Simulation summary

MS-PBEl predicts that WMoGe₂Si₂ (space group Cmmm) has a density of states within about 0.2 eV of the Fermi energy of 0.122 states/eV per atom.
TASK gives the (11-20) surface of BaPdZnAl (space group R3m) (4.4 Å film) a density of states within about 0.2 eV of the Fermi energy of 0.633 states/eV per atom.
WC gives a (110) film of PdCd (about 11 Å thick, with Hg for the outermost Cd) (remark: doubtful) a density of states within about 0.2 eV of the Fermi energy of 0.450 states/eV per atom.
HSE gives VGeAs (space group I4mm) (using the NbGeAs cell parameters) (remark: doubtful: the run may have ended in a false, metastable or unconverged electronic or spin state) a density of states within about 0.2 eV of the Fermi energy of 0.260 states/eV per atom and a Fermi velocity averaged over the Fermi surface of 3.011 10⁵ m/s.
r²SCAN gives ZnPt2In (space group Pmm2) a density of states within about 0.2 eV of the Fermi energy of 0.254 states/eV per atom and a Fermi velocity averaged over the Fermi surface of 11.24 10⁵ m/s.
rVV10 predicts that IrMnO₄ (space group P2/m) ((100) biaxial strain, ε = -2%) has a density of states within about 0.2 eV of the Fermi energy of 0.511 states/eV per atom, a DOS spin polarization near EF of 51.80 %, a highest spin magnetic moment among all atomic sites of 2.570 μB, a ΔE vs. the undeformed cell of 9.291 meV/atom and an average in-plane normal stress (+ tensile, − compressive) of -6.411 GPa.
HSE predicts that GaNi₂Ti₃ (space group P4/mmm) (using the Sc₃Ni₂Ga cell parameters) has a density of states within about 0.2 eV of the Fermi energy of 0.446 states/eV per atom, a DOS spin polarization near EF of 19.22 % and a highest spin magnetic moment among all atomic sites of 0.935 μB.
WC predicts that Sn₃MgC (space group Pm-3m) has a density of states within about 0.2 eV of the Fermi energy of 0.620 states/eV per atom.
LDA+SOC predicts that TiZr₃O (space group Pm-3m) has a density of states within about 0.2 eV of the Fermi energy of 0.880 states/eV per atom.
r²SCAN predicts that Pd2Ga3 (space group P-3m1) (on the lattice of Pd2Al3) has a density of states within about 0.2 eV of the Fermi energy of 0.256 states/eV per atom.
r²SCAN predicts that Pt₂YLa (space group Amm2) ((001) biaxial strain, ε∥ = +1.6%, ε⊥ = 0) has a density of states within about 0.2 eV of the Fermi energy of 0.654 states/eV per atom, a Fermi velocity averaged over the Fermi surface of 4.868 10⁵ m/s, a ΔE vs. the undeformed cell of 7.763 meV/atom and an average in-plane normal stress (+ tensile, − compressive) of 3.151 GPa.
LDA gives Nb₂B (space group R3m) a density of states within about 0.2 eV of the Fermi energy of 0.789 states/eV per atom.
r²SCAN predicts that BaAgIn6 (space group P4/mmm) has a density of states within about 0.2 eV of the Fermi energy of 0.268 states/eV per atom.
LDA (VWN) predicts that Ti4As5 (space group I4/m) has a density of states within about 0.2 eV of the Fermi energy of 0.456 states/eV per atom.
r²SCAN predicts that Co4PtRh3 (space group R3m) has a density of states within about 0.2 eV of the Fermi energy of 1.074 states/eV per atom, a DOS spin polarization near EF of -42.01 % and a highest spin magnetic moment among all atomic sites of 2.126 μB.
GGA-PBEsol predicts that Ta (space group Im-3m) (+1% biaxial strain in the (111) plane, other dimensions held) has a density of states within about 0.2 eV of the Fermi energy of 1.364 states/eV per atom, a Fermi velocity averaged over the Fermi surface of 5.901 10⁵ m/s, a ΔE vs. the undeformed cell of 5.272 meV/atom and an average in-plane normal stress (+ tensile, − compressive) of 4.377 GPa.
GGA-PBEsol predicts that Ca2BiSb2 (space group Immm) (-1.2% biaxial strain in the (100) plane) has a density of states within about 0.2 eV of the Fermi energy of 0.401 states/eV per atom, a ΔE vs. the undeformed cell of 1.598 meV/atom and an average in-plane normal stress (+ tensile, − compressive) of -0.767 GPa.
vdW-DF-cx predicts that Al₄Fe₃Mn₂ (space group P-3m1) (P = 12 GPa) has a density of states within about 0.2 eV of the Fermi energy of 0.993 states/eV per atom, a DOS spin polarization near EF of -45.71 % and a highest spin magnetic moment among all atomic sites of 2.047 μB.
WC gives PdNiZr₄ (space group I422) a density of states within about 0.2 eV of the Fermi energy of 1.168 states/eV per atom.
r²SCAN gives RuTi₆Te₂ (space group P-62m) a density of states within about 0.2 eV of the Fermi energy of 0.942 states/eV per atom.
BEEF-vdW predicts that Al₅Cu₃NiRu (space group P4mm) has a density of states within about 0.2 eV of the Fermi energy of 0.221 states/eV per atom.
GGA-PBEsol gives CoV (space group Pm-3m) a density of states within about 0.2 eV of the Fermi energy of 1.076 states/eV per atom, a Fermi velocity averaged over the Fermi surface of 2.614 10⁵ m/s, a DOS spin polarization near EF of 67.80 % and a highest spin magnetic moment among all atomic sites of 1.217 μB.
r²SCAN predicts that TaCrIr6 (space group P4/mmm) has a density of states within about 0.2 eV of the Fermi energy of 0.617 states/eV per atom, a DOS spin polarization near EF of 36.28 % and a highest spin magnetic moment among all atomic sites of 2.537 μB.
v2-sregTM predicts that Y2Ni2Te (space group P-6m2) (+2% biaxial strain in the (0001) plane) has a density of states within about 0.2 eV of the Fermi energy of 1.159 states/eV per atom.